Computed values

## PtGa5 in I4/mcm, tetragonal
r2SCAN results
conventional cell volume: 411.1 Å³
number of formula units Z: 4
volume per atom: 17.13 Å³

## KMo3S3 in P63/m, hexagonal
r2SCAN results
conventional cell volume: 300.6 Å³
number of atoms in the cell: 14

## Eu2CCl2 in P-3m1, trigonal
r2SCAN results
conventional cell volume (Z = 1): 126.5 Å³

## ZnWO4 in P2/c, monoclinic
r²SCAN+D3 results
conventional cell volume: 130.2 Å³
number of formula units Z: 2

## Fe3CoNi4 in C2/m, monoclinic
EAM (force field) results
conventional cell volume: 179.5 Å³
number of formula units Z: 2

## K2AgSb in Cmcm, orthorhombic
PET-OMAD-S (machine-learned potential) results
conventional cell volume (16 atoms): 528.6 Å³

## Au2Zn4GeSi in P-6m2
PBEsol results
conventional cell volume: 133.8 Å³
number of formula units Z: 1
volume per atom: 16.72 Å³

## ZrZnAl2 in Cmmm
HSE03+SOC results
conventional cell volume: 135.0 Å³
number of formula units Z: 2
volume per atom: 16.87 Å³